Computed values

MgSn(CO3)2 (space group R-3, No. 148)
functional: r²SCAN
shear modulus: 37.7 GPa
Young's modulus: 99.6 GPa
Poisson ratio: 0.32
density: 3.83 g/cm³
hydrostatic bulk modulus: 86.1 GPa
universal anisotropy index: 1.8

Zr3AlN (space group Cmcm, No. 63)
functional: r²SCAN
shear modulus: 97.3 GPa
Young's modulus: 239 GPa
Poisson ratio: 0.23
density: 5.97 g/cm³
hydrostatic bulk modulus: 145 GPa
universal anisotropy index: 0.20

C5H4BrNO (space group Pna2_1, No. 33)
functional: r2SCAN+rVV10
shear modulus: 5.9 GPa
Young's modulus: 15.6 GPa
Poisson ratio: 0.32
density: 2.08 g/cm³
hydrostatic bulk modulus: 12.1 GPa
universal anisotropy index: 7.5

Zn2PN3 (space group P6_3mc, No. 186)
functional: r²SCAN
shear modulus: 94 GPa
Young's modulus: 241 GPa

TmGaO3 (space group P6_3cm, No. 185)
functional: r²SCAN
shear modulus: 87 GPa
Young's modulus: 227 GPa

Cs3SrBiZrTe3 (space group P2_1/c, No. 14)
functional: r²SCAN
shear modulus: 5 GPa
Young's modulus: 12 GPa

Fe3B (space group Cmcm, No. 63)
functional: r²SCAN
shear modulus: 109 GPa
Young's modulus: 279 GPa
Poisson ratio: 0.28
density: 7.46 g/cm³
hydrostatic bulk modulus: 212 GPa
universal anisotropy index: 0.50
experiment: Fe3B (phase not stated): density = 7.383 g/cm³ (X-ray); Fe3B (amorphous): Young's modulus = 175.5 GPa (293 K), Poisson's ratio = 0.32 (293 K)

Sc5Zr3N8 (space group R-3m, No. 166)
functional: PBEsol
shear modulus: 176 GPa
Young's modulus: 422 GPa

Nb2FeSi3 (space group P6_3/mmc, No. 194)
functional: r²SCAN
shear modulus: 144 GPa
Young's modulus: 357 GPa
Poisson ratio: 0.24
density: 6.87 g/cm³
hydrostatic bulk modulus: 229 GPa
universal anisotropy index: 0.11

Zr2TiNi4Sb4 (space group I-42m, No. 121)
functional: r²SCAN
shear modulus: 68.8 GPa
Young's modulus: 173 GPa
Poisson ratio: 0.26
density: 7.36 g/cm³
hydrostatic bulk modulus: 119 GPa
universal anisotropy index: 0.03

CaPt4In6 (space group I-42m, No. 121)
functional: r²SCAN
shear modulus: 44.9 GPa
Young's modulus: 118 GPa
Poisson ratio: 0.31
density: 10.3 g/cm³
hydrostatic bulk modulus: 104 GPa
universal anisotropy index: 0.20

SrCa3Sn2 (space group Pmc2_1, No. 26)
functional: r²SCAN
shear modulus: 20.4 GPa
Young's modulus: 50.7 GPa
Poisson ratio: 0.24
density: 3.67 g/cm³
hydrostatic bulk modulus: 32.3 GPa
universal anisotropy index: 0.23